When Ca₂In₂LaZn₂ in R3̄m is calculated with DFT (r2SCAN), the unit cell volume (hexagonal axes, Z = 3) is 577.1 Å³.
We ran DFT (r2SCAN) on AsBaNa in P4/nmm and found that its unit cell volume is 181.8 Å³ and its number of formula units Z is 2.
We ran DFT (r2SCAN) on Hf₂Pb in P6₃/mmc and found that its volume of the conventional unit cell is 133.0 Å³, its number of atoms in the cell is 6 and its volume per atom is 22.17 Å³.
When Zn2Al2Te5 in P-3m1 is calculated with r2SCAN+D3(BJ), the unit cell volume (9 atoms) is 254.5 Å³ and the volume per atom is 28.28 Å³.
When Ta4CoSi in Cmmm is calculated with DFT (r2SCAN), the volume of the unit cell (48 atoms) is 753.1 Å³.
When S₂TaTe₂W in Cm is calculated with r2SCAN+D3(BJ), the unit cell volume (12 atoms) is 264.0 Å³.
When diiron nickel tetraoxide in Pmma is calculated with DFT (r2SCAN), the unit cell volume is 145.7 Å³ and the number of formula units Z is 2.
When AuGeSc₂ in Fm3̄m is calculated with DFT-PBE, the unit cell volume (Z = 4) is 311.7 Å³.